Calculations on NbIn₇Ag₈Te₈Se₈ (C2) with r2SCAN+rVV10 yield a V/N of 30.3 Å³ per atom.